First-principles data

BTaO4 (F-43m)
functional: LDA+U
G_H: 37.68 GPa
Young's modulus (Voigt–Reuss–Hill average): 104.2 GPa
Hill-averaged Poisson ratio: 0.383
longitudinal sound velocity v_l (polycrystalline): 7.087 km s⁻¹
transverse wave speed c_T in a polycrystalline solid: 3.088 km s⁻¹

InB3N4 (P-43m)
functional: PET-OMAD-S (machine-learned potential)
G_H: 156.6 GPa
Young's modulus (Voigt–Reuss–Hill average): 393.5 GPa
elastic stiffness constant C11: 439.9 GPa
elastic stiffness constant C12: 184.7 GPa
elastic stiffness constant C44: 179.5 GPa
Hill-averaged Poisson ratio: 0.257